Within HSE06+SOC, positive charge carriers (holes) in thallium tetrachloroaluminate (Pnma, #62) is found to have a largest ratio of power factor to scattering time at 300 K of 10 ×10¹⁰ W/(m K² s) and a largest ratio of power factor to scattering time at 600 K of 18 ×10¹⁰ W/(m K² s).

The (01-12) surface plane of Zn$_2$Pt$_2$Ba$_3$As$_4$ (P-3m1, #164) was studied in r²SCAN, where its workfunction equals 3.14 eV.

Within r²SCAN, NbRu (P4/mmm) is found to have a worst-axis resistivity scaling figure of merit ρ$_0$ × λ of 6.24 ×10⁻¹⁶ Ω m² and a current spin polarisation P of 18 %.

Within r2SCAN+U, V$_4$Zn$_2$O$_9$ (P-1, #2) is found to have a hole effective density of states (Nv) at 300 K of 9.9e+19 per cm³, an E(VB) − E(VB−1) in the spin channel of the valence-band maximum of 0.14 eV and a magnitude of the VBM offset between spin channels of 2.10 eV.